Calculated properties

Mn₂Rh₂CoIrSi₂ (P-4m2, no. 115) | HSE06 | calculated band gap: 0.00 eV